DFT results

HfTi₂InB [No. 123]
functional: r²SCAN
reflectance at 450 nm: 56 %
reflectance at 550 nm: 53 %
reflectance at 633 nm: 48 %
reflectance at 650 nm: 47 %